Formula & Space group & Functional & Result \\
\hline
Sr3Ir7Ga2 & R-3m & r²SCAN & formation energy relative to the convex hull 0.0 meV/atom; atomisation energy per atom 5.55 eV per atom; electronic DOS g(E_F) 0.40 per eV per atom; γ_band 11.4 mJ/(mol K²); D_calc 13.24 g/cc; formation energy with SOC -0.463 eV per atom \\
SrMg2Au2 & I4/mmm & r²SCAN & formation energy relative to the convex hull 0.0 meV/atom; atomisation energy per atom 3.08 eV per atom; electronic DOS g(E_F) 0.51 per eV per atom; γ_band 6.05 mJ/(mol K²); D_calc 7.45 g/cc; formation energy with SOC -0.681 eV per atom \\
Sr3Ca2Mg & Cmmm & r²SCAN & formation energy relative to the convex hull 60 meV/atom; atomisation energy per atom 1.86 eV per atom; electronic DOS g(E_F) 1.20 per eV per atom; γ_band 17.04 mJ/(mol K²); D_calc 2.24 g/cc \\
CoNi3 & R-3m & r²SCAN & formation energy relative to the convex hull 16 meV/atom; atomisation energy per atom 4.67 eV per atom; electronic DOS g(E_F) 1.03 per eV per atom; γ_band 9.72 mJ/(mol K²); D_calc 9.25 g/cc \\